At the r2SCAN level, Sn-119 Moessbauer spectrometry of La5NiSn2 in No. 55 shows a chemical isomer shift of tin relative to SnO2 or CaSnO3 of 1.87 mm/s, a QS(Sn) of 0.51 mm/s, an EFG tensor eigenvalue Vzz for Sn of -5.39 ×10²¹ V/m² and an electric field gradient asymmetry η at the tin nucleus of 0.94.

At the r2SCAN level, Sn-119 Moessbauer spectrometry of MgPdSn2 in No. 11 shows a chemical isomer shift of tin relative to SnO2 or CaSnO3 of 2.17 mm/s, a QS(Sn) of -0.60 mm/s, an EFG tensor eigenvalue Vzz for Sn of 7.15 ×10²¹ V/m² and an electric field gradient asymmetry η at the tin nucleus of 0.25.

At the r2SCAN level, Sn-119 Moessbauer spectrometry of PdAgSn2 in No. 164 shows a chemical isomer shift of tin relative to SnO2 or CaSnO3 of 2.12 mm/s, a QS(Sn) of -0.43 mm/s, an EFG tensor eigenvalue Vzz for Sn of 5.22 ×10²¹ V/m² and an electric field gradient asymmetry η at the tin nucleus of 0.00.

At the r2SCAN level, Sn-119 Moessbauer spectrometry of CoSn(SO4)2 in No. 2 shows a chemical isomer shift of tin relative to SnO2 or CaSnO3 of 4.67 mm/s, a QS(Sn) of 0.62 mm/s, an EFG tensor eigenvalue Vzz for Sn of -7.51 ×10²¹ V/m² and an electric field gradient asymmetry η at the tin nucleus of 0.08.

According to r2SCAN, Sn-119 Moessbauer spectrometry of Ru2NbSn in No. 139 has a chemical isomer shift of tin relative to SnO2 or CaSnO3 of 1.25 mm/s, a QS(Sn) of -0.19 mm/s, an EFG tensor eigenvalue Vzz for Sn of 2.24 ×10²¹ V/m² and an electric field gradient asymmetry η at the tin nucleus of 0.00.

According to r2SCAN, Sn-119 Moessbauer spectrometry of Ga3Sn(BO3)4 in No. 155 has a chemical isomer shift of tin relative to SnO2 or CaSnO3 of 2.72 mm/s, a QS(Sn) of 0.35 mm/s, an EFG tensor eigenvalue Vzz for Sn of -4.20 ×10²¹ V/m² and an electric field gradient asymmetry η at the tin nucleus of 0.00.

According to r2SCAN+rVV10, the 119Sn Mössbauer spectrum of Cs3Li2SnI9 in P-3m1 has a chemical isomer shift of tin relative to SnO2 or CaSnO3 of 1.52 mm/s, a QS(Sn) of -0.02 mm/s, an EFG tensor eigenvalue Vzz for Sn of 0.24 ×10²¹ V/m² and an electric field gradient asymmetry η at the tin nucleus of 0.00.

At the r2SCAN level, Sn-119 Moessbauer spectrometry of La4IrSn in No. 11 shows a chemical isomer shift of tin relative to SnO2 or CaSnO3 of 1.94 mm/s.

According to r2SCAN, Sn-119 Moessbauer spectrometry of Ti3Sn in No. 139 has a chemical isomer shift of tin relative to SnO2 or CaSnO3 of 1.51 mm/s, a QS(Sn) of -0.18 mm/s, an EFG tensor eigenvalue Vzz for Sn of 2.13 ×10²¹ V/m² and an electric field gradient asymmetry η at the tin nucleus of 0.20.

At the r2SCAN level, the 119Sn Mössbauer spectrum of ZrSn(BO3)2 in R-3 shows a chemical isomer shift of tin relative to SnO2 or CaSnO3 of 4.56 mm/s, a QS(Sn) of 0.20 mm/s, an EFG tensor eigenvalue Vzz for Sn of -2.40 ×10²¹ V/m² and an electric field gradient asymmetry η at the tin nucleus of 0.00.

At the r2SCAN level, Sn-119 Moessbauer spectrometry of La12Rh6Sn in No. 204 shows a chemical isomer shift of tin relative to SnO2 or CaSnO3 of 1.89 mm/s and a QS(Sn) of 0.00 mm/s.

At the r2SCAN level, Sn-119 Moessbauer spectrometry of ZrRuIrSn in No. 119 shows a chemical isomer shift of tin relative to SnO2 or CaSnO3 of 1.27 mm/s, a QS(Sn) of -0.23 mm/s, an EFG tensor eigenvalue Vzz for Sn of 2.80 ×10²¹ V/m² and an electric field gradient asymmetry η at the tin nucleus of 0.00.

According to r2SCAN+rVV10, Sn-119 Moessbauer spectrometry of ordered La3SnTe0.5Se1.5 in No. 12 has a chemical isomer shift of tin relative to SnO2 or CaSnO3 of 1.99 mm/s and a QS(Sn) of 0.05 mm/s.

At the r2SCAN level, Sn-119 Moessbauer spectrometry of Sr3Ga4Sn2 in No. 12 shows a chemical isomer shift of tin relative to SnO2 or CaSnO3 of 1.80 mm/s, a QS(Sn) of 0.66 mm/s, an EFG tensor eigenvalue Vzz for Sn of -7.91 ×10²¹ V/m² and an electric field gradient asymmetry η at the tin nucleus of 0.03.

According to r2SCAN+rVV10, Sn-119 Moessbauer spectrometry of Ag2MgSnTe4 in No. 82 has a chemical isomer shift of tin relative to SnO2 or CaSnO3 of 1.91 mm/s, a QS(Sn) of 0.02 mm/s, an EFG tensor eigenvalue Vzz for Sn of -0.27 ×10²¹ V/m² and an electric field gradient asymmetry η at the tin nucleus of 0.00.

At the r2SCAN+rVV10 level, Sn-119 Moessbauer spectrometry of KAcSnBr6 in No. 102 shows a chemical isomer shift of tin relative to SnO2 or CaSnO3 of 4.24 mm/s, a QS(Sn) of 0.10 mm/s, an EFG tensor eigenvalue Vzz for Sn of -1.21 ×10²¹ V/m² and an electric field gradient asymmetry η at the tin nucleus of 0.03.

At the r2SCAN level, the 119Sn Mössbauer spectrum of BaSrZrSnO6 in F-43m shows a chemical isomer shift of tin relative to SnO2 or CaSnO3 of 0.02 mm/s and a QS(Sn) of 0.00 mm/s.

At the r2SCAN+rVV10 level, Sn-119 Moessbauer spectrometry of La6SnP4 in No. 63 shows a chemical isomer shift of tin relative to SnO2 or CaSnO3 of 1.96 mm/s, a QS(Sn) of 0.20 mm/s, an EFG tensor eigenvalue Vzz for Sn of 2.12 ×10²¹ V/m² and an electric field gradient asymmetry η at the tin nucleus of 0.99.

According to r2SCAN+rVV10, the 119Sn Mössbauer spectrum of 4H-SnSe2 in P63mc has a chemical isomer shift of tin relative to SnO2 or CaSnO3 of 1.36 mm/s, a QS(Sn) of 0.00 mm/s, an EFG tensor eigenvalue Vzz for Sn of 0.017 ×10²¹ V/m² and an electric field gradient asymmetry η at the tin nucleus of 0.00.

At the r2SCAN+rVV10 level, Sn-119 Moessbauer spectrometry of Sr2GaSnAs in No. 11 shows a chemical isomer shift of tin relative to SnO2 or CaSnO3 of 1.98 mm/s, a QS(Sn) of 0.63 mm/s, an EFG tensor eigenvalue Vzz for Sn of -6.73 ×10²¹ V/m² and an electric field gradient asymmetry η at the tin nucleus of 0.91.

At the r2SCAN level, Sn-119 Moessbauer spectrometry of SrIn2Sn2 in No. 164 shows a chemical isomer shift of tin relative to SnO2 or CaSnO3 of 2.05 mm/s, a QS(Sn) of 0.23 mm/s, an EFG tensor eigenvalue Vzz for Sn of -2.79 ×10²¹ V/m² and an electric field gradient asymmetry η at the tin nucleus of 0.00.

According to r2SCAN, Sn-119 Moessbauer spectrometry of Pt8Ga2Sn in No. 12 has a chemical isomer shift of tin relative to SnO2 or CaSnO3 of 1.35 mm/s, a QS(Sn) of 1.28 mm/s, an EFG tensor eigenvalue Vzz for Sn of -14.3 ×10²¹ V/m² and an electric field gradient asymmetry η at the tin nucleus of 0.70.

At the r2SCAN level, Sn-119 Moessbauer spectrometry of ordered YNi2Sn0.5Ge1.5 in No. 115 shows a chemical isomer shift of tin relative to SnO2 or CaSnO3 of 1.58 mm/s, a QS(Sn) of 1.24 mm/s, an EFG tensor eigenvalue Vzz for Sn of -15.0 ×10²¹ V/m² and an electric field gradient asymmetry η at the tin nucleus of 0.00.

According to r2SCAN+rVV10, Sn-119 Moessbauer spectrometry of AlSnSe in No. 166 has a chemical isomer shift of tin relative to SnO2 or CaSnO3 of 1.85 mm/s, a QS(Sn) of 0.26 mm/s, an EFG tensor eigenvalue Vzz for Sn of -3.10 ×10²¹ V/m² and an electric field gradient asymmetry η at the tin nucleus of 0.00.

At the r2SCAN level, Sn-119 Moessbauer spectrometry of AlSnAsO6 in No. 163 shows a chemical isomer shift of tin relative to SnO2 or CaSnO3 of -0.01 mm/s, a QS(Sn) of 0.21 mm/s, an EFG tensor eigenvalue Vzz for Sn of -2.59 ×10²¹ V/m² and an electric field gradient asymmetry η at the tin nucleus of 0.00.

At the r2SCAN level, Sn-119 Moessbauer spectrometry of Y3RhIr2ZnSn2 in No. 38 shows a chemical isomer shift of tin relative to SnO2 or CaSnO3 of 1.68 mm/s, a QS(Sn) of 0.24 mm/s, an EFG tensor eigenvalue Vzz for Sn of -2.90 ×10²¹ V/m² and an electric field gradient asymmetry η at the tin nucleus of 0.18.

At the r2SCAN level, Sn-119 Moessbauer spectrometry of Sc3Ru3Sn2Si in No. 189 shows a chemical isomer shift of tin relative to SnO2 or CaSnO3 of 1.75 mm/s, a QS(Sn) of -0.80 mm/s, an EFG tensor eigenvalue Vzz for Sn of 9.66 ×10²¹ V/m² and an electric field gradient asymmetry η at the tin nucleus of 0.00.

At the r2SCAN level, the 119Sn Mössbauer spectrum of Mg14SnBi in Amm2 shows a chemical isomer shift of tin relative to SnO2 or CaSnO3 of 2.46 mm/s, a QS(Sn) of -0.98 mm/s, an EFG tensor eigenvalue Vzz for Sn of 11.7 ×10²¹ V/m² and an electric field gradient asymmetry η at the tin nucleus of 0.20.

According to r2SCAN+rVV10, Sn-119 Moessbauer spectrometry of KGaSnTe3 in No. 63 has a chemical isomer shift of tin relative to SnO2 or CaSnO3 of 3.56 mm/s, a QS(Sn) of -0.07 mm/s, an EFG tensor eigenvalue Vzz for Sn of 0.79 ×10²¹ V/m² and an electric field gradient asymmetry η at the tin nucleus of 0.06.

At the r2SCAN level, Sn-119 Moessbauer spectrometry of Ag3Ga3Sn in No. 194 shows a chemical isomer shift of tin relative to SnO2 or CaSnO3 of 2.38 mm/s, a QS(Sn) of 0.31 mm/s, an EFG tensor eigenvalue Vzz for Sn of -3.70 ×10²¹ V/m² and an electric field gradient asymmetry η at the tin nucleus of 0.00.

At the r2SCAN+rVV10 level, the 119Sn Mössbauer spectrum of Ba2Au4SnSb3 in P-4m2 shows a chemical isomer shift of tin relative to SnO2 or CaSnO3 of 2.38 mm/s, a QS(Sn) of 1.48 mm/s, an EFG tensor eigenvalue Vzz for Sn of -17.8 ×10²¹ V/m² and an electric field gradient asymmetry η at the tin nucleus of 0.00.

According to r2SCAN, Sn-119 Moessbauer spectrometry of Ti2Ni2Sn in No. 136 has a chemical isomer shift of tin relative to SnO2 or CaSnO3 of 1.48 mm/s, a QS(Sn) of -1.19 mm/s, an EFG tensor eigenvalue Vzz for Sn of 14.4 ×10²¹ V/m² and an electric field gradient asymmetry η at the tin nucleus of 0.00.